Computed values

Task: estimate the r2SCAN result for Be2PN3 in Cmc21 (at 300 K).
Answer: intragrain lattice thermal conductivity along a for a grain size of 100 nm 42 W/m-K, phonon thermal conductivity in the b direction inside one 100 nm grain 47 W/m-K and c-axis lattice thermal conductivity of a single 100 nm grain 62 W/m-K

Task: estimate the r2SCAN result for Ta₆Cs₈O₁₉ in I4/m, No. 87 (300 K).
Answer: intragrain lattice thermal conductivity along a for a grain size of 100 nm 0.45 W/m-K, phonon thermal conductivity in the b direction inside one 100 nm grain 0.45 W/m-K and c-axis lattice thermal conductivity of a single 100 nm grain 0.46 W/m-K

Task: estimate the r2SCAN result for Li₁₄P₂O₃N₆ in P3̄, No. 147 (300 K).
Answer: intragrain lattice thermal conductivity along a for a grain size of 100 nm 5.8 W/m-K, phonon thermal conductivity in the b direction inside one 100 nm grain 5.8 W/m-K and c-axis lattice thermal conductivity of a single 100 nm grain 5.1 W/m-K

Task: estimate the r²SCAN+rVV10 result for BiCa₂Ba₂AsO in I4mm, No. 107 (600 K).
Answer: intragrain lattice thermal conductivity along a for a grain size of 100 nm 1.3 W/m-K, phonon thermal conductivity in the b direction inside one 100 nm grain 1.3 W/m-K and c-axis lattice thermal conductivity of a single 100 nm grain 0.46 W/m-K

Task: estimate the r²SCAN+rVV10 result for SnZn₂Te₄ in P4̄2m, No. 111 (300 K).
Answer: intragrain lattice thermal conductivity along a for a grain size of 100 nm 2.7 W/m-K, phonon thermal conductivity in the b direction inside one 100 nm grain 2.7 W/m-K and c-axis lattice thermal conductivity of a single 100 nm grain 3.1 W/m-K

Task: estimate the r²SCAN+rVV10 result for ZnInGaTe4 in I-4 (at 300 K).
Answer: intragrain lattice thermal conductivity along a for a grain size of 100 nm 2.8 W/m-K, phonon thermal conductivity in the b direction inside one 100 nm grain 2.8 W/m-K and c-axis lattice thermal conductivity of a single 100 nm grain 1.9 W/m-K

Task: estimate the r²SCAN+rVV10 result for ZnLaCsTe₃ in Cmcm, No. 63 (300 K).
Answer: intragrain lattice thermal conductivity along a for a grain size of 100 nm 1.2 W/m-K, phonon thermal conductivity in the b direction inside one 100 nm grain 0.31 W/m-K and c-axis lattice thermal conductivity of a single 100 nm grain 0.72 W/m-K

Task: estimate the r2SCAN result for CdBeSi₂As₄ in I4̄, No. 82 (300 K).
Answer: intragrain lattice thermal conductivity along a for a grain size of 100 nm 6.7 W/m-K, phonon thermal conductivity in the b direction inside one 100 nm grain 6.7 W/m-K and c-axis lattice thermal conductivity of a single 100 nm grain 4.8 W/m-K

Q: What does r2SCAN give for Ca3SF3 in R-3 (at 300 K)?
A: The intragrain lattice thermal conductivity along a for a grain size of 100 nm is 3.2 W/m-K, the phonon thermal conductivity in the b direction inside one 100 nm grain is 3.2 W/m-K and the c-axis lattice thermal conductivity of a single 100 nm grain is 3.5 W/m-K.

Task: estimate the r2SCAN result for RuNiSe₄ in P2₁/c, No. 14 (300 K).
Answer: intragrain lattice thermal conductivity along a for a grain size of 100 nm 6.5 W/m-K, phonon thermal conductivity in the b direction inside one 100 nm grain 7.5 W/m-K and c-axis lattice thermal conductivity of a single 100 nm grain 7.6 W/m-K

Task: estimate the r²SCAN+U result for MnBa₃Sb₂O₉ in P3̄m1, No. 164 (600 K).
Answer: intragrain lattice thermal conductivity along a for a grain size of 100 nm 2.1 W/m-K, phonon thermal conductivity in the b direction inside one 100 nm grain 2.1 W/m-K and c-axis lattice thermal conductivity of a single 100 nm grain 1.8 W/m-K

Q: What does r²SCAN+U give for Mo₃InLiO₈ in P3m1, No. 156 (300 K)?
A: The intragrain lattice thermal conductivity along a for a grain size of 100 nm is 10 W/m-K, the phonon thermal conductivity in the b direction inside one 100 nm grain is 10 W/m-K and the c-axis lattice thermal conductivity of a single 100 nm grain is 5.1 W/m-K.

Task: estimate the r²SCAN+U result for CoSiF₆ in R3̄, No. 148 (600 K).
Answer: intragrain lattice thermal conductivity along a for a grain size of 100 nm 2.3 W/m-K, phonon thermal conductivity in the b direction inside one 100 nm grain 2.3 W/m-K and c-axis lattice thermal conductivity of a single 100 nm grain 3.0 W/m-K

Task: estimate the r²SCAN+U result for FeZnP₂O₇ in P1̄, No. 2 (600 K).
Answer: intragrain lattice thermal conductivity along a for a grain size of 100 nm 1.4 W/m-K, phonon thermal conductivity in the b direction inside one 100 nm grain 1.8 W/m-K and c-axis lattice thermal conductivity of a single 100 nm grain 1.5 W/m-K

Q: What does r2SCAN give for ZrBaN₂ in P4/nmm, No. 129 (300 K)?
A: The intragrain lattice thermal conductivity along a for a grain size of 100 nm is 4.6 W/m-K, the phonon thermal conductivity in the b direction inside one 100 nm grain is 4.6 W/m-K and the c-axis lattice thermal conductivity of a single 100 nm grain is 2.2 W/m-K.

Q: What does r2SCAN give for AlGaCu₂Se₄ in I4̄, No. 82 (300 K)?
A: The intragrain lattice thermal conductivity along a for a grain size of 100 nm is 2.7 W/m-K, the phonon thermal conductivity in the b direction inside one 100 nm grain is 2.7 W/m-K and the c-axis lattice thermal conductivity of a single 100 nm grain is 2.5 W/m-K.